K2ZrF6 (C2/c, monoclinic) / r²SCAN+rVV10 / ε(0) 7.6
ordered Hf0.5Zr0.5I4 (P2, monoclinic) / PBE+D3(BJ) / ε(0) 8.3
Cs2GeO3 (Cmcm, orthorhombic) / r²SCAN+rVV10 / ε(0) 7.6
NaLiSO4 (P1) / r2SCAN / ε(0) 6.9
Na2SO4 (I-4, tetragonal) / r2SCAN / ε(0) 6.7 [experiment: Na2SO4 (Fddd): static permittivity = 7.9 (298 K)]
HfO2 (P42/nmc), -1.5% uniaxial strain along [001] / PBEsol (remark: doubtful) / ε(0) 50.6 [experiment: unstrained HfO2 (phase not stated): static permittivity = 24]
Na2Be3Al2F14 (P1, triclinic) / r²SCAN+rVV10 / ε(0) 3.8
InBN2 (P-4m2, tetragonal), -3% biaxial strain in the (001) plane, other dimensions held / PBEsol (remark: doubtful) / ε(0) 15.5